Computed values

compound & space group & method & surface energy [J/m²] & work function [eV] \\
\hline
FePtO4 & Cmmm & r2SCAN+U, for its lowest face & 0.59 & 6.93 \\
Ti8Re2Os7Si2 & I4/mmm & r2SCAN, for its lowest face & 2.73 & 4.60 \\